Simulation summary

a-Hf–La–O (18.2 at.% Hf, 18.2 at.% La and 63.6 at.% O) by DFT-r2SCAN (remark: a learned potential made the glass) => static dielectric constant 21.654